DFT results

Crystal & Symmetry & Case & Theory & Remark & Result \\
\hline
CHf2In MAX phase & P6_3/mmc & - & r2SCAN + SOC & The undoped crystal's own electrons and holes change the coefficient by 10 μV/K or more up to 10²¹ per cm³ at 300 K, up to 10²¹ at 600 K and up to 10²¹ at 900 K, and the second set's often at heavier doping and lower temperature too. Those values hang on the overlap, and on giving electrons and holes the same relaxation time. r2SCAN can close a real gap & undoped conductivity σ divided by scattering time τ at 300 K 340 ×10¹⁸ per Ω m s; undoped conductivity σ divided by scattering time τ at 600 K 340 ×10¹⁸ per Ω m s; undoped conductivity σ divided by scattering time τ at 900 K 350 ×10¹⁸ per Ω m s \\
CaLa2O4 & Pnma & - & DFT (r2SCAN) & - & DOS effective mass md* of the conduction band 1.3 m_e; effective density of states at the conduction band edge at 300 K 3.9e+19 cm⁻³; energy distance from the lowest conduction band to the next 0.33 eV; effective mass of a hole (m*h) 2.2 m_e; mdh* 3.3 m_e; 300 K effective density of valence-band states NV 1.5e+20 cm⁻³ \\
RhSF & P3m1 & at 600 K & r2SCAN+rVV10 & - & cutoff frequency for 50% of the phonon heat transport 95 cm-1; cutoff frequency for 90% of the phonon heat transport 165 cm-1 \\
KTlSn2F6 & C2/c & - & DFT (r2SCAN) & - & mean Bader atomic volume of potassium 19.5 Å^3; mean Bader atomic volume of thallium 31.2 Å^3; mean Bader atomic volume of tin 24.9 Å^3; mean Bader atomic volume of fluorine 16.8 Å^3 \\
Ca8N4S & F-43m & - & DFT (r2SCAN) & - & ωLO,max 468 cm-1 \\
K2PtAs2 & Cmcm & - & r2SCAN+rVV10 & - & phonon cutoff frequency 291 cm-1; phonon band centre 121 cm-1; θD (from mean phonon frequency) 232 K; largest phonon band gap 64 cm-1; ZPVE 22.5 meV per atom; specific heat capacity at constant volume cV (T = 298 K) 0.284 kJ/(kg K) \\
Al2Cu9Ge & P4/mmm & - & DFT (r2SCAN) & - & elastic modulus c11 194 GPa; elastic modulus c12 123 GPa; elastic modulus c13 133 GPa; elastic modulus c33 185 GPa; elastic modulus c44 87.1 GPa; elastic modulus c66 89.1 GPa \\
Cd3Se4Zn & P-43m & - & r2SCAN+rVV10 shifted to the HSE06 gap & - & linear absorption coefficient (direct transitions, 589 nm) 4.8 per μm; η_max of an ideal 0.5 μm thick solar cell (direct transitions only) 27.7 % \\